First-principles data

NiSc4N3 (P4/nmm) by DFT (r2SCAN) => cell volume V 200.8 Å³, number of atoms in the cell 16
Sn7PbO12 (P1) by DFT (PBEsol) => cell volume V 284.8 Å³, number of formula units Z 1